First-principles data

Q: What does r2SCAN meta-GGA give for Rb$_{3}$YF$_{6}$(110) surface [Fm$\bar{3}$m, cubic] (outermost layer 2 F, subsurface Rb$_{3}$YF$_{2}$)?
A: The filled surface states above valence top is 0.35 eV and the tensile surface stress averaged over directions is 0.3 N/m.

Q: What does r2SCAN meta-GGA give for Ag$_{4}$Bi$_{2}$O$_{5}$(101) surface [Pnna, orthorhombic] (outermost layer BiO, subsurface O)?
A: The filled surface states above valence top is 0.15 eV and the tensile surface stress averaged over directions is 0.1 N/m.

Q: What does r2SCAN meta-GGA give for thenardite-type Cd$_{2}$SiO$_{4}$(111) surface (outermost layer Cd, subsurface O)?
A: The filled surface states above valence top is 0.28 eV and the tensile surface stress averaged over directions is 0.4 N/m.

Q: What does r2SCAN meta-GGA give for defect spinel Zn$_{2}$Ti$_{3}$O$_{8}$(100) surface (outermost layer Zn, subsurface TiO$_{4}$)?
A: The filled surface states above valence top is 0.24 eV and the tensile surface stress averaged over directions is 0.0 N/m.